Simulation summary

| formula | space group | functional | remark | result |
|---|---|---|---|---|
| CsRbBa2P2 | P-4m2, no. 115 | AM05 | - | unit cell volume 236.3 Å³; number of formula units Z 1 |
| Mg3AuIn | Pm-3m, no. 221 | DFT (r2SCAN) | - | volume of the unit cell 307.7 Å³; number of formula units Z 3 |
| SrCaW2O8 | I-4, no. 82 | r2SCAN+D3(BJ) | - | volume of the conventional unit cell 327.6 Å³; number of formula units Z 2; volume per atom 13.65 Å³ |
| VW2 | I4/mmm | DFT (LDA) | - | volume of the unit cell 86.16 Å³; number of atoms in the cell 6; volume per atom 14.36 Å³ |
| CdSnZn2Te4 | I-4 | DFT (r2SCAN) | - | volume of the conventional unit cell (Z = 2) 544.8 Å³ |
| BaHgSbF | P4/nmm, no. 129 | r2SCAN+rVV10 | - | conventional cell volume (Z = 2) 202.1 Å³; volume per atom 25.26 Å³ |
| GeSiC | Imm2, no. 44 | r2SCAN+rVV10 | - | unit cell volume 169.8 Å³; number of atoms in the cell 12 |
| Pu4Ru3Hg2 | P-3m1 | DFT (PBE) | - | volume of the conventional unit cell 382.5 Å³; number of atoms in the cell 18; volume per atom 21.25 Å³ |
| MgIr2S4 | Fd-3m, no. 227 | r2SCAN+rVV10 | - | volume of the unit cell (Z = 8) 1037 Å³ |
| Ba2SrRuSe6 | R-3, no. 148 | HISS | doubtful | conventional cell volume (hexagonal axes) 885.9 Å³; number of formula units Z 3; volume per atom 29.53 Å³ |
| Ga4SeS3 | Pm, no. 6 | r2SCAN+D3(BJ) | - | conventional cell volume 178.4 Å³; number of formula units Z 1 |
| Rb2BaOs2O7 | I4/mmm, no. 139 | DFT (r2SCAN) | - | unit cell volume (Z = 2) 349.7 Å³ |